| Crystal | Symmetry | Functional | Result |
|---|---|---|---|
| Yb3OSF5 | Pm | DFT (r2SCAN) | energy above hull (E_hull) 42 meV atom⁻¹; cohesive energy (E_coh) 5.30 eV/atom; DOS at EF 0.23 per eV per atom; unrenormalised electronic heat capacity coefficient 5.5 mJ/(mol K²); mass density 8.20 g cm⁻³ |
| Hf3NbRh2 | P4/mmm | DFT (r2SCAN) | energy above hull (E_hull) 26 meV atom⁻¹; cohesive energy (E_coh) 6.68 eV/atom; DOS at EF 0.64 per eV per atom; unrenormalised electronic heat capacity coefficient 9.06 mJ/(mol K²); mass density 12.8 g cm⁻³; formation enthalpy with spin-orbit coupling -0.623 eV/atom |
| Y2NiRh3Ga4 | P-4m2 | DFT (r2SCAN) | energy above hull (E_hull) 39 meV atom⁻¹; cohesive energy (E_coh) 4.84 eV/atom; DOS at EF 0.46 per eV per atom; unrenormalised electronic heat capacity coefficient 10.8 mJ/(mol K²); mass density 7.91 g cm⁻³ |
| MgAgAl | Imma | DFT (r2SCAN) | energy above hull (E_hull) 15 meV atom⁻¹; cohesive energy (E_coh) 2.86 eV/atom; DOS at EF 0.21 per eV per atom; unrenormalised electronic heat capacity coefficient 1.50 mJ/(mol K²); mass density 4.88 g cm⁻³ |
| B2 DyZn | - | DFT (r2SCAN) | energy above hull (E_hull) 0.0 meV atom⁻¹; DOS at EF 1.06 per eV per atom; unrenormalised electronic heat capacity coefficient 5.00 mJ/(mol K²); mass density 8.50 g cm⁻³; μ_net without 4f moments 0.13 μB per formula unit |
| Ti3MoB4 | Pm | DFT (r2SCAN) | energy above hull (E_hull) 0.0 meV atom⁻¹; cohesive energy (E_coh) 6.44 eV/atom; DOS at EF 0.39 per eV per atom; unrenormalised electronic heat capacity coefficient 7.44 mJ/(mol K²); mass density 5.64 g cm⁻³ |
| La6GeSb2 | Amm2 | r2SCAN+rVV10 | energy above hull (E_hull) 14 meV atom⁻¹; cohesive energy (E_coh) 4.86 eV/atom; DOS at EF 0.49 per eV per atom; unrenormalised electronic heat capacity coefficient 10.26 mJ/(mol K²); mass density 6.63 g cm⁻³; formation enthalpy with spin-orbit coupling -0.972 eV/atom |
| MoRu2B4 | Immm | DFT (r2SCAN) | energy above hull (E_hull) 90 meV atom⁻¹; cohesive energy (E_coh) 6.46 eV/atom; DOS at EF 0.47 per eV per atom; unrenormalised electronic heat capacity coefficient 7.77 mJ/(mol K²); mass density 8.77 g cm⁻³ |
| LaYGa | Pnma | DFT (r2SCAN) | energy above hull (E_hull) 2 meV atom⁻¹; cohesive energy (E_coh) 4.16 eV/atom; DOS at EF 0.37 per eV per atom; unrenormalised electronic heat capacity coefficient 2.61 mJ/(mol K²); mass density 5.66 g cm⁻³ |
| Hf3CBi2 | Immm | r2SCAN+rVV10 | energy above hull (E_hull) 67 meV atom⁻¹; cohesive energy (E_coh) 5.99 eV/atom; DOS at EF 0.49 per eV per atom; unrenormalised electronic heat capacity coefficient 6.96 mJ/(mol K²); mass density 11.9 g cm⁻³; formation enthalpy with spin-orbit coupling -0.501 eV/atom |
| TiCrAlC | P-3m1 | DFT (r2SCAN) | energy above hull (E_hull) 178 meV atom⁻¹; cohesive energy (E_coh) 5.27 eV/atom; DOS at EF 0.40 per eV per atom; unrenormalised electronic heat capacity coefficient 3.80 mJ/(mol K²); mass density 4.61 g cm⁻³ |
| HfFeCo4 | F-43m | DFT (r2SCAN) | energy above hull (E_hull) 63 meV atom⁻¹; cohesive energy (E_coh) 5.16 eV/atom; DOS at EF 0.64 per eV per atom; unrenormalised electronic heat capacity coefficient 9.06 mJ/(mol K²); mass density 10.34 g cm⁻³; formation enthalpy with spin-orbit coupling -0.172 eV/atom |
| Zr4BiSb | I4mm | DFT (r2SCAN) | energy above hull (E_hull) 0.0 meV atom⁻¹; cohesive energy (E_coh) 5.18 eV/atom; DOS at EF 0.65 per eV per atom; unrenormalised electronic heat capacity coefficient 9.24 mJ/(mol K²); mass density 8.27 g cm⁻³; formation enthalpy with spin-orbit coupling -0.563 eV/atom |
| Ca6PtAs2 | P-62m | r2SCAN+rVV10 | energy above hull (E_hull) 57 meV atom⁻¹; cohesive energy (E_coh) 3.84 eV/atom; DOS at EF 0.43 per eV per atom; unrenormalised electronic heat capacity coefficient 9.18 mJ/(mol K²); mass density 4.11 g cm⁻³; formation enthalpy with spin-orbit coupling -0.998 eV/atom |
| Sc7RhCl12 | R-3 | DFT (r2SCAN) | energy above hull (E_hull) 15 meV atom⁻¹; cohesive energy (E_coh) 4.55 eV/atom; DOS at EF 0.18 per eV per atom; unrenormalised electronic heat capacity coefficient 8.6 mJ/(mol K²); mass density 2.96 g cm⁻³ |
| HfTiSi | P-62m | DFT (r2SCAN) | energy above hull (E_hull) 0.0 meV atom⁻¹; cohesive energy (E_coh) 6.04 eV/atom; DOS at EF 0.42 per eV per atom; unrenormalised electronic heat capacity coefficient 3.00 mJ/(mol K²); mass density 8.23 g cm⁻³; formation enthalpy with spin-orbit coupling -0.798 eV/atom |